When triclinic Ba2OHI (P1, no. 1) is calculated with DFT (PBEsol) (remark: doubtful: it relaxed to a cell whose proportions differ from the given one's by over 8%), the conventional cell volume is 286.2 Å³ and the number of formula units Z is 2.
We ran optB88-vdW on cubic Ir3Fe (Pm-3m, no. 221) (remark: not the ground state) and found that its conventional cell volume is 56.33 Å³ and its number of formula units Z is 1.
When ScAlN2 (P3m1) is calculated with r2SCAN meta-GGA, the conventional cell volume (4 atoms) is 49.58 Å³.
When K2TeCl4 (I4/mmm) is calculated with DFT (PBEsol), the conventional cell volume is 428.5 Å³ and the number of atoms in the cell is 14.
When tetragonal Cd2SeS (P-4m2, no. 115) is calculated with CHGNet 0.3.0+D3(BJ) (machine-learned potential), the conventional cell volume is 107.6 Å³ and the number of formula units Z is 1.
When CoCuO4 (Amm2) is calculated with DFT-LDA, the conventional cell volume is 102.7 Å³ and the number of atoms in the cell is 12.
We ran r2SCAN meta-GGA on hexagonal ordered Cs0.5Rb0.5GdO2 (P-6m2, no. 187) and found that its conventional cell volume is 147.0 Å³, its number of atoms in the cell is 8 and its volume per atom is 18.38 Å³.
When infinite-layer NiLaO2 is calculated with revPBE+D3, the conventional cell volume (4 atoms) is 51.76 Å³ and the volume per atom is 12.94 Å³.
We ran DFT-LDA on tetragonal RuZrSr2O6 (P4/mmm, no. 123) (remark: doubtful) and found that its conventional cell volume is 126.5 Å³ and its number of formula units Z is 1.
We ran r2SCAN meta-GGA on orthorhombic AlMgSi (Pnma, no. 62) and found that its conventional cell volume (12 atoms) is 210.1 Å³.
When tetragonal PaBC (I4_1/amd, no. 141) is calculated with r2SCAN meta-GGA, the conventional cell volume (24 atoms) is 307.4 Å³.
When orthorhombic MnBaAs2 (Amm2, no. 38) is calculated with r2SCAN meta-GGA, the conventional cell volume is 837.1 Å³ and the number of atoms in the cell is 32.
We ran PET-OMat-S (machine-learned potential) on trigonal GeSi10C (P3m1, no. 156) and found that its conventional cell volume is 227.3 Å³ and its number of atoms in the cell is 12.
We ran r²SCAN+U on tetragonal Cu2BiNaF8 (I422, no. 97) and found that its conventional cell volume (Z = 2) is 306.7 Å³ and its volume per atom is 12.78 Å³.
When monoclinic BiSn4AsP (P2_1/m, no. 11) is calculated with MACE-MPA-0 (machine-learned potential) (remark: doubtful: it relaxed to a cell whose proportions differ from the given one's by over 8%), the conventional cell volume is 376.5 Å³, the number of formula units Z is 2 and the volume per atom is 26.90 Å³.
We ran HSE06 hybrid DFT on tetragonal CaCsP (P4/nmm, no. 129) and found that its conventional cell volume (6 atoms) is 210.2 Å³.